With GGA-PBEsol, we obtain for MgCu$_2$O$_3$ [Pmmn] a cell volume of 119.8 Å³ and a number of formula units Z of 2.
With r2SCAN+rVV10, we obtain for Y$_2$SiS [R$\bar{3}$m] a unit cell volume (hexagonal axes, 12 atoms) of 277.8 Å³.
Calculations on YHg$_2$ [P6/mmm] with PET-MAD-S 1.6 (machine-learned potential) yield a cell volume V of 71.74 Å³ and a number of atoms in the cell of 3.
With PET-OMat-S (machine-learned potential), we obtain for Cd₃SSeTe [P3m1] a unit cell volume (6 atoms) of 183.9 Å³.
With PET-MAD-S 1.6 (machine-learned potential), we obtain for AlBN2 [P-4m2] a unit cell volume (4 atoms) of 32.14 Å³.
With r2SCAN+rVV10, we obtain for NaAg₂IrCl₈ [P2/m] a unit-cell volume of 275.3 Å³ and a number of atoms in the cell of 12.
Calculations on Ge$_3$SeS$_2$ [P2$_1$/m] with r2SCAN+rVV10 yield a unit cell volume (12 atoms) of 297.8 Å³.
Calculations on hexagonal-phase sodium yttrium tetrafluoride [P$\bar{6}$] with r²SCAN yield a cell volume (18 atoms) of 216.2 Å³ and a volume per atom of 12.01 Å³.
With GGA-PBEsol, we obtain for SrMgInZn [R3m] a volume of the unit cell (hexagonal axes) of 321.4 Å³, a number of formula units Z of 3 and a volume per atom of 26.78 Å³.
With GGA-PBE, we obtain for TmRh₄B₄ [P4₂/nmc] a conventional cell volume of 209.5 Å³ and a number of atoms in the cell of 18.
Calculations on C$_{16}$H$_{16}$BClFeO$_3$ [P$\bar{1}$] with r2SCAN+rVV10 yield a cell volume of 769.9 Å³ and a number of formula units Z of 2.
With r2SCAN+rVV10, we obtain for WSSe [R3m] a unit cell volume (hexagonal axes, 9 atoms) of 173.5 Å³ and a volume per atom of 19.27 Å³.